Crystal	Symmetry	Theory	Remark	Result
ZrAsF	P21/c	r²SCAN+rVV10	-	cell volume V (48 atoms) 817.0 Å³
AlAs	-	PBEsol	-	cell volume 183.4 Å³; number of atoms in the cell 8
MgPd2Pt2	Immm	HSE12	-	unit cell volume 151.5 Å³; number of formula units Z 2; volume per atom 15.15 Å³
ScYSi2O7	C2	MACE-MPA-0 (machine-learned potential)	-	volume of the conventional unit cell (22 atoms) 275.8 Å³
PbNaCs2P2	Ibam	r²SCAN+rVV10	-	cell volume 779.5 Å³; number of formula units Z 4; volume per atom 32.48 Å³
Bi3LiS5	C2/m	r²SCAN	-	volume of the unit cell 878.8 Å³; number of formula units Z 4
Ga2InN3	I-4m2	r²SCAN+D3(BJ)	-	conventional cell volume (12 atoms) 150.7 Å³
Nd5LiS8	I-4	HSE06	-	unit cell volume (Z = 2) 620.8 Å³
LuTeH	P-6m2	PBEsol+D3(BJ)	-	cell volume (Z = 1) 50.39 Å³
Cd5MgS4Se2	Cm	PET-OMat-S (machine-learned potential)	-	cell volume V (Z = 2) 644.4 Å³
Zn8(NH2)8ClF7	P1	r²SCAN	-	cell volume V (40 atoms) 503.6 Å³
CoNiB	Ima2	PBEsol	-	unit cell volume 100.6 Å³; number of formula units Z 4
Zr2TiHfO8	I-42m	PET-OMat-S (machine-learned potential)	-	cell volume 269.2 Å³; number of formula units Z 2
ZrHf2S4Se2	P-3m1	r²SCAN+D3(BJ)	-	unit cell volume (9 atoms) 209.3 Å³; volume per atom 23.25 Å³
InB3N3Sb	Cm	HSE12s	doubtful: it relaxed to a cell whose proportions differ from the given one's by over 8%	unit cell volume 295.6 Å³; number of formula units Z 2; volume per atom 18.47 Å³
HfSi3O8	C2	MACE-MPA-0 (machine-learned potential)	-	conventional cell volume 424.9 Å³; number of formula units Z 2